We ran HISS on Ta₆Zn₂GaAl₃ (C2, No. 5) and found that its unit cell volume is 387.9 Å³ and its number of formula units Z is 2.
When A15 Fe (Pm-3n) is calculated with PBEsol, the unit cell volume is 87.41 Å³ and the number of atoms in the cell is 8.
When La₇Co₃ (P6₃mc, No. 186) is calculated with PBE, the unit cell volume (Z = 2) is 552.9 Å³.
We ran PBEsol on BaAgAlGa₂ (Imm2, No. 44) and found that its unit cell volume is 222.2 Å³ and its number of atoms in the cell is 10.
We ran LAK on ordered Zn₀.₅Cd₀.₅Se (Cmmm, No. 65) and found that its unit cell volume (16 atoms) is 452.3 Å³.
We ran PET-MAD-S 1.6 (machine-learned potential) on Li₂ThGeSe₄ (P2/m, No. 10) and found that its unit cell volume is 187.5 Å³ and its number of atoms in the cell is 8.
We ran PBE on YBeBr (P-3m1) and found that its unit cell volume (Z = 2) is 153.2 Å³.
We ran r²SCAN+rVV10 on C₂H₈CdN₄O₈Re₂S₂ (P2₁/c, No. 14) and found that its unit cell volume is 663.7 Å³, its number of atoms in the cell is 54 and its volume per atom is 12.29 Å³.